Calculated properties

α-molybdenum ditelluride was studied in r2SCAN+rVV10, where its unit cell volume equals 154.7 Å³ and its number of formula units Z equals 2.
Within PET-OMat-S (machine-learned potential), HfVSb (space group I4/mmm) is found to have a unit cell volume of 231.6 Å³, a number of atoms in the cell of 12 and a volume per atom of 19.30 Å³.
Within DFT-r2SCAN, trigonal AgGeBi (space group P3m1, #156) (remark: doubtful: the cell's symmetry or starting geometry may have kept it from a lower structure) is found to have a volume of the conventional unit cell (3 atoms) of 71.81 Å³.
Within DFT-PBEsol, rhombohedral Mg<sub>2</sub>NiZnSn<sub>2</sub> (space group R3m, #160) is found to have a volume of the conventional unit cell (hexagonal axes) of 355.8 Å³ and a number of formula units Z of 3.